At the DFT-HSE06 level, the (101) surface of chalcopyrite ZnGeAs2 (I-42d) (ending in half a plane of As over Zn, As and Ge, from the bulk band edges) shows a surface electron affinity of 3.80 eV. When ZnGeAs2 (chalcopyrite, I-42d) is measured, the surface electron affinity is 4.2 eV.
At the DFT-HSE06 level, the (1 1 0) surface plane of Bi2Ge2O7 (C2/m) (outermost layer O, subsurface O and Bi, from the bulk band edges) shows a surface electron affinity of 3.77 eV.